{"compound": "CuIn2Al2F15", "space_group": "P-1", "method": "r2SCAN+rVV10", "volume of the unit cell [Å³]": 466.8, "number of atoms in the cell": 40}
{"compound": "C14H18N2O4", "space_group": "P-1", "method": "r2SCAN+rVV10", "unit cell volume (76 atoms) [Å³]": 620.9}
{"compound": "AsS", "space_group": "P63mc", "method": "rev-vdW-DF2", "unit-cell volume (Z = 2) [Å³]": 97.08}
{"compound": "Zr2AuAl2", "space_group": "C2/m", "method": "r2SCAN", "volume of the unit cell [Å³]": 383.2, "number of formula units Z": 4, "volume per atom [Å³]": 19.16}
{"compound": "Na3Ca2TaO6", "space_group": "Fddd", "method": "PET-MAD-S 1.6 (machine-learned potential)", "cell volume V (Z = 8) [Å³]": 1215}
{"compound": "Y2InGaS6", "space_group": "P-6m2", "method": "MACE-MPA-0+D3(BJ) (machine-learned potential)", "volume of the conventional unit cell [Å³]": 233.6, "number of atoms in the cell": 10}
{"compound": "CoAgRu", "space_group": "I4mm", "method": "PBEsol", "cell volume [Å³]": 80.26, "number of atoms in the cell": 6}
{"compound": "AuAg4In", "space_group": "C2/m", "method": "PBEsol", "volume of the conventional unit cell (12 atoms) [Å³]": 208.8}